| Compound | Symmetry | Case | Theory | Remark | Result |
|---|---|---|---|---|---|
| H3 Nd1 O9 S2 | P21/c | - | r2SCAN+rVV10 | - | H–O nearest-neighbor distance 0.99 Å; S–O nearest-neighbor distance 1.44 Å; Nd–O nearest-neighbor distance 2.41 Å |
| Ba1 O6 Te1 V1 | P-31c | - | r²SCAN | - | one-dimensional rms displacement of Ba atoms at 0 K 0.040 Å; one-dimensional rms displacement of V atoms at 0 K 0.040 Å; one-dimensional rms displacement of Te atoms at 0 K 0.032 Å; one-dimensional rms displacement of O atoms at 0 K 0.058 Å |
| tetragonal LaPt2Ge2 | - | - | r²SCAN | - | C_abs/V of a small sphere in water (400–700 nm) 21 μm²/μm³; C_abs/V of a small sphere in water (700–1350 nm) 6.7 μm²/μm³ |
| Hf4 S10 Sn1 | C2/m | - | revPBE0 | - | computed VBM–CBM gap 2.3 eV |
| Al4SnO7 | Pmn21 | interstitial Sn | r2SCAN with HSE06 band edges | further charges may be stable | E(2+/+) - E_VBM 1.93 eV; E_CBM - E(2+/+) 2.74 eV; E(+/0) - E_VBM 2.97 eV; E_CBM - E(+/0) 1.70 eV |
| Cu2 Mn1 Se4 Si1 | Pmn21 | (1 1 0) surface plane | r²SCAN | - | surface energy γ 0.3 J/m² |
| Ag6 O20 Te4 W3 | C2/c | - | r²SCAN | - | E_above_hull 10 meV/atom; crystal binding energy relative to isolated atoms 4.54 eV per atom; D_calc 7.05 g/cm^3; formation energy per atom including spin-orbit coupling -1.280 eV per atom |
| Ba3Ca4Sn4 | Immm | - | r²SCAN | - | formation energy per atom -0.8 eV per atom |
| Cu2 Ge1 La1 P1 | P4/nmm | - | r²SCAN | - | La 5d contribution to N(E_F) in states per eV per La atom 0.12; La 4f contribution to N(E_F) in states per eV per La atom 0.029; Cu 3d contribution to N(E_F) in states per eV per Cu atom 0.040; Ge 4s contribution to N(E_F) in states per eV per Ge atom 0.038; Ge 4p contribution to N(E_F) in states per eV per Ge atom 0.14; P 3p contribution to N(E_F) in states per eV per P atom 0.058 |
| Ca1 Se3 Zr1 | Pnma | - | r²SCAN | - | computed min. direct gap 0.60 eV |
| Al3 C1 Zr5 | P63/mcm | (0001) surface plane, outermost layer C (out of Zr2C), subsurface Zr3Al3 and, on the other side, outermost layer 2 Zr (out of Zr2C), subsurface Zr3Al3 | r²SCAN | - | surface energy averaged over both terminations 1.89 J/m²; average tensile surface stress (τ_11 + τ_22)/2 0.3 N/m |
| Ba2LuIrO6 | Fm-3m | - | r²SCAN | - | total DOS at the Fermi energy calculated with SOC 0.27 per eV per atom |
| Bi1 Sb3 Te6 | R-3m | - | r2SCAN with spin–orbit coupling | The undoped crystal's own electrons and holes change the coefficient by 10 μV/K or more up to 10¹⁸ per cm³ at 300 K, up to 10¹⁹ at 600 K and up to 10²⁰ at 900 K, and the second set's often at heavier doping and lower temperature too. Those values hang on the gap, and on giving electrons and holes the same relaxation time. r2SCAN usually makes a gap too narrow. HSE06 gives these bands a gap of 0.14 eV | intrinsic Seebeck coefficient at room temperature 88 uV/K; intrinsic Seebeck coefficient at 600 K 59 uV/K; intrinsic Seebeck coefficient at 900 K 42 uV/K |
| SrLaGaO4 | I4mm | (100) surface, 9.6 Å film | GAM | - | E_vac − E_CBM 1.8 eV |
| Ca1 La2 Ni3 Pt6 | R-3m | - | r²SCAN | - | mean Bader effective charge Q_B of Ca 1.45 e; mean Bader effective charge Q_B of La 1.53 e; mean Bader effective charge Q_B of Ni 0.10 e; mean Bader effective charge Q_B of Pt -0.80 e |
| Fe3 Ru1 | P-6m2 | - | PBEsol+DMFT at 600 K with a fixed double counting | - | minimum of the magnetic-ion character at the VBM and at the CBM (DMFT, 0 if gapless or if the gap is set by a wide band) 0.00 % |